orthorhombic Al$_{2}$BGaN$_{4}$ [Amm2, no. 38]; PBE+D3(BJ); conventional cell volume (32 atoms): 423.6 Å³; volume per atom: 13.24 Å³
rhombohedral Ga$_{2}$O$_{6}$SrTi [R32, no. 155]; SevenNet-l3i5 (machine-learned potential); unit cell volume (hexagonal axes, Z = 3): 340.1 Å³
monoclinic InNa$_{2}$O$_{4}$Sc [P2/m, no. 10]; r2SCAN meta-GGA; unit cell volume (Z = 1): 96.16 Å³
orthorhombic AlB$_{7}$N$_{8}$ [Pmm2, no. 25]; GFN1-xTB (tight binding) (remark: doubtful: it relaxed to a cell whose proportions differ from the given one's by over 8%); unit cell volume: 169.5 Å³; number of atoms in the cell: 16; volume per atom: 10.59 Å³